Calculated properties

crystal & symmetry & method & wavelength (dip in reflectance) [nm] & reflectance (dip in reflectance) [%] \\
\hline
Y2AlSn & P21/m & DFT (r2SCAN) & 440 & 39 \\
Tl3BiPo & P21/m & r2SCAN+rVV10 & 560 & 56 \\
Ba6Au5P & Immm & DFT (r2SCAN) & 410 & 21 \\
Y2Rh & Pnma & DFT (r2SCAN) & 610 & 46 \\